Calculated properties

## WVS4 in Pmma, ultrathin sheet, 1L
BEEF-vdW results
cleavage energy: 0.27 J m⁻²

## cadmium bromide in R-3m, ultrathin sheet, 4-layer
HSE06+D3 results
cleavage energy: 0.15 J m⁻²

## LaPtI in P-3m1, ultrathin sheet, 2-layer
HSE06+D3 results
cleavage energy: 0.16 J m⁻²

## pyrophyllite dehydroxylate (Al2Si4O11), ultrathin sheet, 1L
HSE06+D3 results
cleavage energy: 0.18 J m⁻²